Simulation summary

We ran PBEsol+DMFT on TaCoSe2 (P2_1/c) (pressure: 6 GPa) and found that its electronic specific heat coefficient is 8.716 mJ/(mol K²).
When HfTaNb (P3m1) is calculated with PBEsol+DMFT, the electronic specific heat coefficient is 9.429 mJ/(mol K²).
When Ni4BiP3Te4 (P3m1) is calculated with PBEsol+DMFT, the electronic specific heat coefficient is 14.35 mJ/(mol K²).
When Ta2TiWCo8 (P-4m2) (at 2 GPa) is calculated with PBEsol+DMFT, the electronic specific heat coefficient is 78.19 mJ/(mol K²).
We ran PBEsol+DMFT on MgPt2Ni (I4/mmm) and found that its electronic specific heat coefficient is 26.856 mJ/(mol K²).
When Ca2La2Ru (P4/mmm) is calculated with PBEsol+DMFT, the electronic specific heat coefficient is 10.320 mJ/(mol K²).
We ran PBEsol+DMFT on TiCo2Rh (P4/mmm) and found that its electronic specific heat coefficient is 17.056 mJ/(mol K²).
We ran PBEsol+DMFT on TiCdGa2 (P4/mmm) and found that its electronic specific heat coefficient is 3.784 mJ/(mol K²).
When a (001) film of ZrTaSi (about 7 Å thick (on the ordered crystal's own axes), with Ti for the outermost Zr) is calculated with PBEsol+DMFT, the electronic specific heat coefficient is 6.555 mJ/(mol K²).
We ran PBEsol+DMFT on Ti3Si5 (P-62m) and found that its electronic specific heat coefficient is 11.024 mJ/(mol K²).
When Cr2Mn (Cmcm) is calculated with PBEsol+DMFT, the electronic specific heat coefficient is 13.383 mJ/(mol K²).
When 1T-vanadium(IV) sulfide (VS2) is calculated with PBEsol+DMFT, the electronic specific heat coefficient is 7.473 mJ/(mol K²).